Computed values

r2SCAN+rVV10 run on amorphous aluminum silicon zirconium oxide (Al0.7Si0.25Zr0.05O1.65) (remark: a learned potential made the glass) finished: density d = 3.02 g/cm3
r2SCAN+rVV10 run on a-Ge-Te-Si (33 at.% Te and 31 at.% Si, balance Ge) (remark: a learned potential made the glass) finished: volumetric mass density = 4.691 g/cm3, tensile modulus = 46.421 GPa, mean coordination number ⟨r⟩ = 3.353, average bond length d_avg = 2.517 Å, ΔE_form = 0.115 eV atom⁻¹
r²SCAN run on monoclinic Nb2NaKO6 (Pm) finished: ρ_calc = 4.49 g/cm3, energy relative to competing phases = 12 meV atom⁻¹, E_coh = 5.93 eV atom⁻¹ [experiment: Na0.5K0.5NbO3 (alloy, Amm2): density = 4.46 g/cm³ (ceramic, hot pressed, 98.9% dense)]
r²SCAN run on rhombohedral Rh3Ni3S8 (R-3m) finished: ρ_calc = 5.50 g/cm3
GGA-PBEsol run on orthorhombic Co2LaP (Cmmm) finished: ρ_calc = 7.688 g/cm3, nearest-neighbor distance averaged over all atoms = 2.436 Å, unit-cell edge length a = 3.761 Å, cell length b = 16.87 Å, c-axis lattice parameter = 3.920 Å, average distance from the Co site to its first coordination shell = 2.298 Å
r²SCAN run on rhombohedral Pt2Nb3Zr3 (R32) finished: ρ_calc = 10.52 g/cm3, nearest-neighbor distance averaged over all atoms = 2.725 Å, unit-cell edge length a = 7.490 Å, c-axis lattice parameter = 9.188 Å, average distance from Nb to its 14 nearest neighbors = 3.076 Å, average distance from Zr to its 14 nearest neighbors = 3.082 Å
r²SCAN run on rhombohedral Mg7HfB6O18 (R-3) finished: ρ_calc = 3.65 g/cm3, energy relative to competing phases = 48 meV atom⁻¹, E_coh = 6.24 eV atom⁻¹
r2SCAN+rVV10 run on monoclinic Al2Te3 (Cc) finished: ρ_calc = 4.57 g/cm3, energy relative to competing phases = -19 meV atom⁻¹, E_coh = 3.53 eV atom⁻¹ [experiment: Al2Te3 (phase not stated): density = 4.54 g/cm³, cohesive energy = 3.36 eV per atom (heats of formation)]
r²SCAN run on Pt2IrO6 (P42/mnm) finished: ρ_calc = 11.55 g/cm3, E_coh = 4.65 eV atom⁻¹, density of states at the Fermi level = 0.136 per eV per atom
r²SCAN run on triclinic Mo6EuS8 (P-1) finished: ρ_calc = 5.78 g/cm3
r2SCAN+rVV10 run on amorphous Nb45Ta33Hf22 oxide (remark: a learned potential made the glass) finished: density d = 6.08 g/cm3
r2SCAN+rVV10 run on amorphous niobium bismuth oxide (Nb0.71Bi0.29O2.21) (remark: a learned potential made the glass) finished: density d = 5.54 g/cm3
r2SCAN+rVV10 run on amorphous Si88Mg12 oxynitride with 59% N (remark: a learned potential made the glass) finished: volumetric mass density = 2.887 g/cm3, tensile modulus = 180.460 GPa, average cation coordination number = 4.096, average bond length d_avg = 1.760 Å, ΔE_form = -1.779 eV atom⁻¹
r²SCAN run on hexagonal Zn3Ni2Sc3 (P-62m) finished: ρ_calc = 5.65 g/cm3, energy relative to competing phases = 45 meV atom⁻¹, E_coh = 3.64 eV atom⁻¹, density of states at the Fermi level = 0.64 per eV per atom
r2SCAN+rVV10 run on amorphous aluminum boron titanium oxide (Al0.47B0.29Ti0.24O1.62) (remark: a learned potential made the glass) finished: volumetric mass density = 3.022 g/cm3, tensile modulus = 113.843 GPa, average cation coordination number = 4.412, average bond length d_avg = 1.759 Å, ΔE_form = -3.018 eV atom⁻¹
r2SCAN+rVV10 run on monoclinic Pd2Ca3Sb4 (C2/m) finished: ρ_calc = 6.09 g/cm3
r²SCAN run on amorphous Ti-Ta-Ni alloy (31 at.% Ta and 7 at.% Ni, balance Ti) (remark: a learned potential made the glass) finished: volumetric mass density = 8.717 g/cm3, mean coordination number ⟨r⟩ = 12.377, average bond length d_avg = 2.902 Å, ΔE_form = 0.085 eV atom⁻¹
r2SCAN+rVV10 run on orthorhombic Ge2Te (Ama2) finished: ρ_calc = 5.72 g/cm3, energy relative to competing phases = 55 meV atom⁻¹, E_coh = 3.53 eV atom⁻¹, density of states at the Fermi level = 0.07 per eV per atom
r2SCAN+rVV10 run on monoclinic PtZnS2 (P2/m) finished: ρ_calc = 6.92 g/cm3, energy relative to competing phases = 61 meV atom⁻¹, E_coh = 4.17 eV atom⁻¹
r2SCAN+U run on monoclinic Fe3P4O14 (P21/c) finished: ρ_calc = 3.48 g/cm3, energy relative to competing phases = 22 meV atom⁻¹
r²SCAN run on CaTeO4 (Pbcn) finished: ρ_calc = 4.63 g/cm3, energy relative to competing phases = -49 meV atom⁻¹, E_coh = 4.58 eV atom⁻¹
HSE06 run on cubic SnPb7Se8 (Fm-3m), biaxial ε_∥ = -1%, (001) plane finished: ρ_calc = 7.995 g/cm3, nearest-neighbor distance averaged over all atoms = 3.037 Å, min. Se–1NN distance = 3.013 Å, distance from Se to its farthest first-shell neighbor = 3.114 Å, out-of-plane strain ε_⊥ for the (001) orientation = 0.203 %
r2SCAN+rVV10 run on a-(Ti0.39Hf0.37Zr0.24)O2 (remark: a learned potential made the glass) finished: density d = 6.38 g/cm3
r2SCAN+rVV10 run on KScSnS3 (P21/m) finished: ρ_calc = 3.41 g/cm3, E_coh = 4.51 eV atom⁻¹